First-principles data

Calculations on AlN with LDA yield a unit cell volume (Z = 2) of 41.00 Å³.
Calculations on CdI2 (R-3m) with PBE+D3 yield a unit cell volume (hexagonal axes, 9 atoms) of 331.7 Å³.
Calculations on Zr2FeSi2 (Immm) with r²SCAN yield a unit cell volume (Z = 2) of 162.9 Å³.
With PBEsol, we obtain for Na2ClBr (R-3m) a unit cell volume (hexagonal axes, 12 atoms) of 289.8 Å³.
With PBEsol, we obtain for YNi2Ge (P63/mmc) a unit cell volume of 126.4 Å³ and a number of atoms in the cell of 8.
With r²SCAN, we obtain for Ti2Ge2SbS (P4/nmm) a unit cell volume of 207.4 Å³ and a number of atoms in the cell of 12.
With GFN1-xTB (tight binding), we obtain for Ga2Al2P3As (Pm) a unit cell volume of 352.8 Å³ and a number of atoms in the cell of 16.
With SevenNet-0 (machine-learned potential), we obtain for Sr2SnTiO6 (P4/mmm) a unit cell volume (Z = 1) of 130.8 Å³.
With PBEsol, we obtain for SrHfSb2Se2 (P4mm) a unit cell volume (Z = 1) of 150.1 Å³.
Calculations on CoPtSi (Pnma) with r²SCAN yield a unit cell volume of 149.5 Å³ and a number of atoms in the cell of 12.
With PBE, we obtain for alpha-Fe a unit cell volume of 22.92 Å³ and a number of atoms in the cell of 2.
With PBE, we obtain for GaSc3N4 (Pmm2) a unit cell volume of 104.5 Å³ and a number of atoms in the cell of 8.
Calculations on NbPt2 (Fd-3m) with HSE12 yield a unit cell volume (24 atoms) of 389.8 Å³.
Calculations on Sr2NiTaO6 (Fm-3m) with r²SCAN+U yield a unit cell volume (Z = 4) of 484.4 Å³.
With EAM (force field), we obtain for Ag4Cu3 (C2/m) a unit cell volume (14 atoms) of 207.6 Å³.
With LDA, we obtain for defect chalcopyrite CdGa2Te4 (I-4) a unit cell volume of 430.6 Å³, a number of atoms in the cell of 14 and a volume per atom of 30.76 Å³.
Calculations on Sc2GaC (P63/mmc) with r²SCAN yield a unit cell volume (Z = 2) of 137.8 Å³.
With r²SCAN+D3(BJ)-ATM, we obtain for Zn2Sc3InO8 (R-3m) a unit cell volume (hexagonal axes, 42 atoms) of 503.9 Å³ and a volume per atom of 12.00 Å³.
With SCAN+rVV10, we obtain for AuBiS2 (R-3m) a unit cell volume (hexagonal axes, Z = 3) of 336.1 Å³.
Calculations on Nd2Se3 (Pnma) with HSE06+D3 yield a unit cell volume (Z = 4) of 508.4 Å³.
Calculations on TaTiN2 (P-6) with PBE yield a unit cell volume (Z = 3) of 133.2 Å³.
With PET-OMAD-S (machine-learned potential), we obtain for Hf3TiRh4Si4 (P-1) a unit cell volume (24 atoms) of 362.1 Å³.
Calculations on HfWO5 (Pc) with PET-MAD-S 1.6 (machine-learned potential) yield a unit cell volume (Z = 2) of 190.9 Å³.
Calculations on PbSiAs2 (P3m1) with LDA yield a unit cell volume of 104.2 Å³ and a number of atoms in the cell of 4.
With r²SCAN, we obtain for SrPb3O4 (Pm-3m) a unit cell volume of 140.5 Å³ and a number of atoms in the cell of 8.
With r²SCAN+rVV10, we obtain for Rb2UO2Se2 (C2/m) a unit cell volume (14 atoms) of 368.6 Å³.
With HSE06, we obtain for BaPt4Cd (F-43m) a unit cell volume of 467.1 Å³ and a number of formula units Z of 4.
With r²SCAN, we obtain for VCu2Zn (Pmma) a unit cell volume (Z = 2) of 102.1 Å³.
With PET-OMAD-S (machine-learned potential), we obtain for TaNbAg3 (Cmcm) a unit cell volume of 336.3 Å³ and a number of formula units Z of 4.
Calculations on LiLa2SbS5 (Pnma) with r²SCAN yield a unit cell volume (Z = 4) of 800.3 Å³.
Calculations on GeNiSi (F-43m) with PET-OMat-S (machine-learned potential) yield a unit cell volume (Z = 4) of 174.1 Å³ and a volume per atom of 14.51 Å³.
Calculations on AgAlZr2O6 (Pmm2) with PBEsol yield a unit cell volume of 132.5 Å³, a number of formula units Z of 1 and a volume per atom of 13.25 Å³.